First-principles data

Compound; Space group; System; Method; Remark; Result
BaIrSi3; I4mm; -; isotropic Eliashberg theory in r2SCAN; -; superconducting temperature by isotropic Eliashberg theory 1.1 K
ordered Ge0.5Si0.5O2; I-4, No. 82; -; DFT (PBE); doubtful; hole mass (harmonic mean over directions) 6.085 m_e
Cs3NiO6; P-1, No. 2; -; r2SCAN+U; -; "largest atomic moment 0.79 μB; magnetisation 0.10 T"
Ba2O4Re; I4/mmm, No. 139; -; hybrid DFT (HSE06); -; formation energy -2.32 eV per atom
Cs2F6FeTl; Fm-3m, No. 225; -; DFT (PBE); -; "density 5.13 g/cm³; energy above competing phases -10 meV/atom; cohesive energy 3.94 eV/atom"
LaLiTe; P63/mmc, No. 194; -; DFT (PBE); -; net magnetic moment 0.00 μB per atom
vacancy-ordered double perovskite Cs2SnBr6; Fm-3m; -; DFT (PBEsol); doubtful; static dielectric constant 6.8
Cu2GaAlSe4; I-4; neutral Se vacancy, Se-rich; r2SCAN+rVV10; -; formation energy 3.15 eV